Computed values

Formula & Symmetry & Functional & Result \\
\hline
Ga$_{2}$P$_{2}$Sr & P6$_{3}$/mmc & DFT (LDA) & unit cell volume (10 atoms) 212.0 Å³; volume per atom 21.20 Å³ \\
InGaAlAs3 & P3m1 & DFT-PBE & unit cell volume (Z = 1) 154.5 Å³; volume per atom 25.75 Å³ \\
CGa$_{2}$Mn$_{6}$ & Fm$\bar{3}$m & optPBE-vdW & cell volume V (36 atoms) 422.8 Å³ \\
cubic GaN & - & DFT-HSE06 & conventional cell volume 90.96 Å³; number of formula units Z 4 \\